DFT results

Within r²SCAN+U+rVV10, MoO(PO4) (space group P4/n) is found to have a volume of the conventional unit cell (14 atoms) of 159.0 Å³ and a volume per atom of 11.36 Å³.
HfZrGe2Se8 (space group C222) was studied in r²SCAN, where its volume of the conventional unit cell equals 660.5 Å³ and its number of formula units Z equals 2.
Pt4Cu3AgBi8 (space group P-3m1) was studied in GGA-PBEsol, where its volume of the conventional unit cell (16 atoms) equals 357.5 Å³ and its volume per atom equals 22.34 Å³.
Within rVV10, SnFBr (space group P21/m) is found to have a volume of the conventional unit cell (Z = 2) of 156.4 Å³.